Simulation summary

## hexagonal Eu1 Tl3(10-10) surface (P6₃/mmc)
RPBE results
adsorption energy of intact N₂ (RPBE): -0.08 eV

## orthorhombic In3 O2 Y7(0 1 0) surface (Cmmm)
RPBE results
adsorption energy of intact N₂ (RPBE): -0.45 eV